We ran DFT-r2SCAN on Ge3Zr5 (space group P6_3/mcm) and found that its root-mean-square displacement of zirconium along the c axis at 298 K is 0.069 Å, its u_rms of Zr perpendicular to c at 298 K is 0.064 Å, its root-mean-square displacement of germanium along the c axis at 298 K is 0.078 Å and its u_rms of Ge perpendicular to c at 298 K is 0.065 Å.
We ran DFT-r2SCAN on HgCd3O4 (space group Pmn21) and found that its root-mean-square displacement of oxygen atoms along a at 298 K is 0.121 Å, its rms vibrational amplitude of O in the b direction at 298 K is 0.121 Å and its root-mean-square displacement of oxygen along the c axis at 298 K is 0.130 Å.
When NiAuF6 (space group R-3) is calculated with r²SCAN+U, the root-mean-square displacement of nickel along the c axis at 298 K is 0.084 Å, the u_rms of Ni perpendicular to c at 298 K is 0.090 Å, the root-mean-square displacement of gold along the c axis at 298 K is 0.078 Å, the u_rms of Au perpendicular to c at 298 K is 0.083 Å, the root-mean-square displacement of fluorine along the c axis at 298 K is 0.121 Å and the u_rms of F perpendicular to c at 298 K is 0.114 Å.
When Dy3GaS6 (space group Cmc21) is calculated with DFT-r2SCAN, the root-mean-square displacement of sulfur atoms along a at 298 K is 0.089 Å, the rms vibrational amplitude of S in the b direction at 298 K is 0.091 Å and the root-mean-square displacement of sulfur along the c axis at 298 K is 0.089 Å.
When AgAlSe4Zn2 (space group I-42m) is calculated with DFT-r2SCAN, the root-mean-square displacement of selenium along the c axis at 298 K is 0.107 Å and the u_rms of Se perpendicular to c at 298 K is 0.103 Å.
We ran r²SCAN+U on Ca2F8Mo (space group C2/m) and found that its root-mean-square displacement of calcium atoms along a at 298 K is 0.102 Å, its rms vibrational amplitude of Ca in the b direction at 298 K is 0.086 Å, its root-mean-square displacement of calcium along the c axis at 298 K is 0.099 Å, its root-mean-square displacement of molybdenum atoms along a at 298 K is 0.077 Å, its rms vibrational amplitude of Mo in the b direction at 298 K is 0.073 Å and its root-mean-square displacement of molybdenum along the c axis at 298 K is 0.095 Å.
We ran DFT-r2SCAN on SrLa2S2F4 (space group I4/mmm) and found that its root-mean-square displacement of fluorine along the c axis at 298 K is 0.095 Å and its u_rms of F perpendicular to c at 298 K is 0.110 Å.
When CuGd2O4 (space group Cmce) is calculated with DFT-r2SCAN, the root-mean-square displacement of oxygen atoms along a at 298 K is 0.103 Å, the rms vibrational amplitude of O in the b direction at 298 K is 0.078 Å and the root-mean-square displacement of oxygen along the c axis at 298 K is 0.079 Å.
When Zn(BF4)2 (space group C2/c) is calculated with r²SCAN+rVV10, the root-mean-square displacement of fluorine atoms along a at 298 K is 0.164 Å, the rms vibrational amplitude of F in the b direction at 298 K is 0.187 Å and the root-mean-square displacement of fluorine along the c axis at 298 K is 0.149 Å.
When MoN4Zn3 (space group Pmn2_1) is calculated with DFT-r2SCAN, the root-mean-square displacement of zinc atoms along a at 298 K is 0.078 Å, the rms vibrational amplitude of Zn in the b direction at 298 K is 0.079 Å, the root-mean-square displacement of zinc along the c axis at 298 K is 0.080 Å, the root-mean-square displacement of molybdenum atoms along a at 298 K is 0.056 Å, the rms vibrational amplitude of Mo in the b direction at 298 K is 0.057 Å and the root-mean-square displacement of molybdenum along the c axis at 298 K is 0.060 Å.
When apatite-type FO12Sr5V3 is calculated with DFT-r2SCAN, the root-mean-square displacement of strontium along the c axis at 298 K is 0.084 Å, the u_rms of Sr perpendicular to c at 298 K is 0.099 Å, the root-mean-square displacement of vanadium along the c axis at 298 K is 0.078 Å, the u_rms of V perpendicular to c at 298 K is 0.078 Å, the root-mean-square displacement of oxygen along the c axis at 298 K is 0.114 Å and the u_rms of O perpendicular to c at 298 K is 0.122 Å.
When CoNa2S2 (space group Ibam) is calculated with DFT-r2SCAN, the root-mean-square displacement of sulfur atoms along a at 298 K is 0.130 Å, the rms vibrational amplitude of S in the b direction at 298 K is 0.123 Å and the root-mean-square displacement of sulfur along the c axis at 298 K is 0.113 Å.
We ran DFT-r2SCAN on Ba2C6CaN6O6 (space group R-3) and found that its root-mean-square displacement of oxygen along the c axis at 298 K is 0.138 Å, its u_rms of O perpendicular to c at 298 K is 0.092 Å, its root-mean-square displacement of nitrogen along the c axis at 298 K is 0.141 Å and its u_rms of N perpendicular to c at 298 K is 0.083 Å.
We ran DFT-r2SCAN on Li5ReN4 (space group Pmmn) and found that its root-mean-square displacement of nitrogen atoms along a at 298 K is 0.082 Å, its rms vibrational amplitude of N in the b direction at 298 K is 0.083 Å and its root-mean-square displacement of nitrogen along the c axis at 298 K is 0.082 Å.
When BaGeTeO6 (space group P-31c) is calculated with DFT-r2SCAN, the root-mean-square displacement of oxygen along the c axis at 298 K is 0.093 Å and the u_rms of O perpendicular to c at 298 K is 0.085 Å.
We ran DFT-r2SCAN on B6Ba3Ge2O16 (space group P-1) and found that its root-mean-square displacement of barium atoms along a at 298 K is 0.090 Å, its rms vibrational amplitude of Ba in the b direction at 298 K is 0.086 Å, its root-mean-square displacement of barium along the c axis at 298 K is 0.089 Å, its root-mean-square displacement of germanium atoms along a at 298 K is 0.066 Å, its rms vibrational amplitude of Ge in the b direction at 298 K is 0.077 Å and its root-mean-square displacement of germanium along the c axis at 298 K is 0.065 Å.
When CuO12P3Th2 (space group C2/c) is calculated with DFT-r2SCAN, the root-mean-square displacement of phosphorus atoms along a at 298 K is 0.074 Å, the rms vibrational amplitude of P in the b direction at 298 K is 0.069 Å, the root-mean-square displacement of phosphorus along the c axis at 298 K is 0.082 Å, the root-mean-square displacement of oxygen atoms along a at 298 K is 0.108 Å, the rms vibrational amplitude of O in the b direction at 298 K is 0.103 Å and the root-mean-square displacement of oxygen along the c axis at 298 K is 0.119 Å.
We ran DFT-r2SCAN on Cd2PdSr (space group Cmcm) and found that its root-mean-square displacement of cadmium atoms along a at 298 K is 0.114 Å, its rms vibrational amplitude of Cd in the b direction at 298 K is 0.129 Å and its root-mean-square displacement of cadmium along the c axis at 298 K is 0.111 Å.
We ran r²SCAN+U on Ni3(AsO4)2 (space group P-1) and found that its root-mean-square displacement of nickel atoms along a at 298 K is 0.072 Å, its rms vibrational amplitude of Ni in the b direction at 298 K is 0.073 Å, its root-mean-square displacement of nickel along the c axis at 298 K is 0.082 Å, its root-mean-square displacement of arsenic atoms along a at 298 K is 0.060 Å, its rms vibrational amplitude of As in the b direction at 298 K is 0.060 Å and its root-mean-square displacement of arsenic along the c axis at 298 K is 0.065 Å.
When N2Sc3 (space group P-3m1) is calculated with DFT-r2SCAN, the root-mean-square displacement of scandium along the c axis at 298 K is 0.062 Å, the u_rms of Sc perpendicular to c at 298 K is 0.062 Å, the root-mean-square displacement of nitrogen along the c axis at 298 K is 0.072 Å and the u_rms of N perpendicular to c at 298 K is 0.065 Å.
When CoF8Ni3 (space group C222) is calculated with r²SCAN+U, the root-mean-square displacement of nickel atoms along a at 298 K is 0.090 Å, the rms vibrational amplitude of Ni in the b direction at 298 K is 0.089 Å, the root-mean-square displacement of nickel along the c axis at 298 K is 0.079 Å, the root-mean-square displacement of cobalt atoms along a at 298 K is 0.109 Å, the rms vibrational amplitude of Co in the b direction at 298 K is 0.091 Å and the root-mean-square displacement of cobalt along the c axis at 298 K is 0.077 Å.
When Ba2Hf7O16 (space group R-3) is calculated with DFT-r2SCAN, the root-mean-square displacement of barium along the c axis at 298 K is 0.064 Å, the u_rms of Ba perpendicular to c at 298 K is 0.069 Å, the root-mean-square displacement of hafnium along the c axis at 298 K is 0.052 Å, the u_rms of Hf perpendicular to c at 298 K is 0.058 Å, the root-mean-square displacement of oxygen along the c axis at 298 K is 0.070 Å and the u_rms of O perpendicular to c at 298 K is 0.074 Å.
When LaScSi (space group I4/mmm) is calculated with DFT-r2SCAN, the root-mean-square displacement of lanthanum along the c axis at 298 K is 0.082 Å, the u_rms of La perpendicular to c at 298 K is 0.087 Å, the root-mean-square displacement of scandium along the c axis at 298 K is 0.105 Å, the u_rms of Sc perpendicular to c at 298 K is 0.093 Å, the root-mean-square displacement of silicon along the c axis at 298 K is 0.088 Å and the u_rms of Si perpendicular to c at 298 K is 0.088 Å.
We ran DFT-r2SCAN on Ba2MgSi2O7 (space group C2/c) and found that its root-mean-square displacement of silicon atoms along a at 298 K is 0.073 Å, its rms vibrational amplitude of Si in the b direction at 298 K is 0.075 Å, its root-mean-square displacement of silicon along the c axis at 298 K is 0.071 Å, its root-mean-square displacement of oxygen atoms along a at 298 K is 0.099 Å, its rms vibrational amplitude of O in the b direction at 298 K is 0.092 Å and its root-mean-square displacement of oxygen along the c axis at 298 K is 0.097 Å.